Simulation summary

With r²SCAN+rVV10, we obtain for a-Si–Y–O–N (29.1 at.% Si, 11.3 at.% Y, 28.6 at.% O and 31 at.% N) (remark: a learned potential made the glass) a mean Born charge of N of -2.42 e, a mean Born charge of O of -2.10 e, a mean Born charge of Si of 3.20 e and a mean Born charge of Y of 3.71 e.
With r²SCAN+rVV10, we obtain for a-Zn–In–Ge–Si–O (28.5 at.% Zn, 6.1 at.% In, 5.7 at.% Ge, 3.5 at.% Si and 56.1 at.% O) (remark: a learned potential made the glass) a mean Born charge of Ge of 3.33 e, a mean Born charge of In of 3.20 e, a mean Born charge of O of -1.97 e, a mean Born charge of Si of 3.19 e and a mean Born charge of Zn of 2.12 e.